Simulation summary

* monoclinic copper tantalum oxide (Cu3Ta7O19) in C2, temperature: 300: r2SCAN+U phonon thermal conductivity κph in the direction where it is highest, from the Boltzmann equation with r2SCAN+U at 300 K 2.60 W/m·K, directionally averaged isotopically pure lattice thermal conductivity κ_lat at 300 K from the Boltzmann transport equation with r²SCAN+U 2.38 W/m·K, r2SCAN+U BTE 4ph share of heat-carrying phonon scattering at T = 300 K 17.1 %, phonon mean free path at 50% cumulative lattice thermal conductivity at 300 K (BTE, r2SCAN+U) 4.1 nm, κL along a at 300 K (BTE, r2SCAN+U) 2.37 W/m·K, b-axis lattice thermal conductivity κl at T = 300 K from Boltzmann transport theory at the r²SCAN+U level 2.31 W/m·K